formula & symmetry & functional & result \\
\hline
Bi5MoZr10 & #97 & r²SCAN & elastic constant (C11) 194 GPa; elastic constant (C12) 85.4 GPa; elastic constant (C13) 62.6 GPa; elastic constant (C33) 166 GPa; elastic constant (C44) 36.2 GPa; elastic constant (C66) 72.6 GPa \\
Rb2Sb4S7 & #2 & r2SCAN+rVV10 & elastic constant (C11) 26.6 GPa; elastic constant (C12) 12.6 GPa; elastic constant (C13) 15.1 GPa; elastic constant (C22) 35.6 GPa; elastic constant (C23) 13.4 GPa; elastic constant (C33) 25.9 GPa \\
Mn3SiS2F6 & #5 & r2SCAN+U & elastic constant (C11) 70.6 GPa; elastic constant (C12) 61.6 GPa; elastic constant (C13) 48.7 GPa; elastic constant (C22) 86.1 GPa; elastic constant (C23) 49.5 GPa; elastic constant (C33) 109 GPa \\
Y2RhAu & P4/mmm & r²SCAN & elastic constant (C11) 150 GPa; elastic constant (C12) 83.3 GPa; elastic constant (C13) 79.2 GPa; elastic constant (C33) 149 GPa; elastic constant (C44) 29.7 GPa; elastic constant (C66) 34.0 GPa \\
Y3NbAl8 & R3m & r²SCAN & elastic constant (C11) 201 GPa; elastic constant (C12) 44.7 GPa; elastic constant (C13) 49.8 GPa; elastic constant (C33) 189 GPa; elastic constant (C44) 84.0 GPa; elastic constant (C14) 6.8 GPa \\
CuCoSc6 & #139 & r²SCAN & elastic constant (C11) 110 GPa; elastic constant (C12) 50.0 GPa; elastic constant (C13) 48.4 GPa; elastic constant (C33) 99.2 GPa; elastic constant (C44) 44.5 GPa; elastic constant (C66) 50.0 GPa \\
MgMoSn4 & I4/mcm & r²SCAN & elastic constant (C11) 159 GPa; elastic constant (C12) 32.9 GPa; elastic constant (C13) 35.2 GPa; elastic constant (C33) 134 GPa; elastic constant (C44) 22.1 GPa; elastic constant (C66) 57.0 GPa \\
PdGeS3 & #12 & r2SCAN+rVV10 & elastic constant (C44) 21.7 GPa; elastic constant (C55) 5.5 GPa; elastic constant (C66) 6.4 GPa; elastic constant (C15) -0.6 GPa; elastic constant (C25) -0.4 GPa; elastic constant (C35) 1.3 GPa \\
C14H13NO2 & #2 & r2SCAN+rVV10 & elastic constant (C24) 4.5 GPa; elastic constant (C25) -0.1 GPa; elastic constant (C26) 0.5 GPa; elastic constant (C34) 2.6 GPa; elastic constant (C35) -1.9 GPa; elastic constant (C36) -1.9 GPa \\
Cu2BaS3 & #71 & r²SCAN & elastic constant (C11) 93.3 GPa; elastic constant (C12) 74.9 GPa; elastic constant (C13) 39.3 GPa; elastic constant (C22) 135 GPa; elastic constant (C23) 48.2 GPa; elastic constant (C33) 103 GPa \\
Sn3Mg4Ba & #123 & r²SCAN & elastic constant (C11) 90.2 GPa; elastic constant (C12) 13.6 GPa; elastic constant (C13) 26.0 GPa; elastic constant (C33) 77.1 GPa; elastic constant (C44) 36.3 GPa; elastic constant (C66) 26.9 GPa \\
Pd3NiO6 & #65 & r2SCAN+U & elastic constant (C44) 24.0 GPa; elastic constant (C55) 64.2 GPa; elastic constant (C66) 78.9 GPa \\
SnAu & #11 & r²SCAN & elastic constant (C44) 16.0 GPa; elastic constant (C55) 18.7 GPa; elastic constant (C66) 32.7 GPa; elastic constant (C15) -6.8 GPa; elastic constant (C25) -4.5 GPa; elastic constant (C35) -8.0 GPa \\
InPt2Pd2 & #15 & r²SCAN & elastic constant (C46) 4.5 GPa \\
K2MnP2S6 & P21/c & r2SCAN+rVV10 & elastic constant (C44) 9.6 GPa; elastic constant (C55) 11.7 GPa; elastic constant (C66) 10.7 GPa; elastic constant (C15) -8.0 GPa; elastic constant (C25) -3.2 GPa; elastic constant (C35) 1.6 GPa \\
HfVAs & Pnma & r²SCAN & elastic constant (C11) 254 GPa; elastic constant (C12) 114 GPa; elastic constant (C22) 225 GPa; elastic constant (C23) 77.7 GPa; elastic constant (C33) 271 GPa \\